DFT results

Sr2ZnMoO6 [P21/c] by r2SCAN => second-order elastic constant C46 -1.4 GPa
Y6Ag5Au [Cmmm] by r2SCAN => second-order elastic constant C11 120 GPa, second-order elastic constant C12 51.3 GPa, second-order elastic constant C13 57.9 GPa, second-order elastic constant C22 119 GPa, second-order elastic constant C23 57.8 GPa, second-order elastic constant C33 112 GPa
Gd2TeO6 [P212121] by r2SCAN => second-order elastic constant C11 231 GPa, second-order elastic constant C12 101 GPa, second-order elastic constant C13 106 GPa, second-order elastic constant C22 217 GPa, second-order elastic constant C23 85.2 GPa, second-order elastic constant C33 207 GPa
C16H11ClOSe [P-1] by r2SCAN+rVV10 => second-order elastic constant C24 1.3 GPa, second-order elastic constant C25 0.0 GPa, second-order elastic constant C26 -2.6 GPa, second-order elastic constant C34 0.3 GPa, second-order elastic constant C35 4.0 GPa, second-order elastic constant C36 2.1 GPa
Ca2ScCrO6 [P21/c] by r2SCAN+U => second-order elastic constant C44 103 GPa, second-order elastic constant C55 89.2 GPa, second-order elastic constant C66 99.2 GPa, second-order elastic constant C15 -0.1 GPa, second-order elastic constant C25 6.9 GPa, second-order elastic constant C35 -15.1 GPa
fergusonite LuNbO4 [C2/c] by r2SCAN => second-order elastic constant C11 250 GPa, second-order elastic constant C12 87.9 GPa, second-order elastic constant C13 172 GPa, second-order elastic constant C22 249 GPa, second-order elastic constant C23 89.0 GPa, second-order elastic constant C33 285 GPa
Y6As3PSe2 [C2/m] by r2SCAN => second-order elastic constant C46 -9.5 GPa
Ba2MgIn2 [C2/m] by r2SCAN => second-order elastic constant C44 16.6 GPa, second-order elastic constant C55 10.0 GPa, second-order elastic constant C66 15.3 GPa, second-order elastic constant C15 0.7 GPa, second-order elastic constant C25 -2.3 GPa, second-order elastic constant C35 6.6 GPa
HoCoSn [Pnma] by r2SCAN => second-order elastic constant C11 131 GPa, second-order elastic constant C12 44.4 GPa, second-order elastic constant C13 51.0 GPa, second-order elastic constant C22 173 GPa, second-order elastic constant C23 56.0 GPa, second-order elastic constant C33 116 GPa
ZnHfF6 [R-3] by r2SCAN => second-order elastic constant C11 39.3 GPa, second-order elastic constant C12 -20.7 GPa, second-order elastic constant C13 14.0 GPa, second-order elastic constant C33 70.6 GPa, second-order elastic constant C44 35.3 GPa, second-order elastic constant C14 -16.4 GPa
dimethyltellurium diiodide (C2H6TeI2) [C2/c] by r2SCAN+rVV10 => second-order elastic constant C11 12.8 GPa, second-order elastic constant C12 8.2 GPa, second-order elastic constant C13 9.4 GPa, second-order elastic constant C22 13.1 GPa, second-order elastic constant C23 5.7 GPa, second-order elastic constant C33 12.5 GPa
C22H26N4O4 [P-1] by r2SCAN+rVV10 => second-order elastic constant C11 34.9 GPa, second-order elastic constant C12 6.8 GPa, second-order elastic constant C13 20.9 GPa, second-order elastic constant C22 14.5 GPa, second-order elastic constant C23 12.2 GPa, second-order elastic constant C33 57.0 GPa
SrV(AsO4)2 [C2/m] by r2SCAN+U => second-order elastic constant C11 98.2 GPa, second-order elastic constant C12 48.9 GPa, second-order elastic constant C13 26.4 GPa, second-order elastic constant C22 200 GPa, second-order elastic constant C23 49.1 GPa, second-order elastic constant C33 104 GPa
Zr2Cu5Zn5 [Pmmm] by r2SCAN => second-order elastic constant C44 66.9 GPa, second-order elastic constant C55 64.2 GPa, second-order elastic constant C66 60.4 GPa
NaGdCoWO6 [P21] by r2SCAN+U and HSE06 => second-order elastic constant C46 -0.4 GPa
NiAuAl4 [P4/mmm] by r2SCAN => second-order elastic constant C11 180 GPa, second-order elastic constant C12 76.9 GPa, second-order elastic constant C13 95.5 GPa, second-order elastic constant C33 170 GPa, second-order elastic constant C44 64.2 GPa, second-order elastic constant C66 54.9 GPa